Calculated properties

At the r²SCAN+SOC level, V3MnFe2 in Cmmm shows a magnetic anisotropy ΔE of 0.0036 meV per magnetic atom, a μ₀H_a of 0.40 T, a magnetic hardness parameter of 0.86, a theoretical maximum energy product of 15 kJ/m³ and a spin contribution to the magnetization of 0.27 T.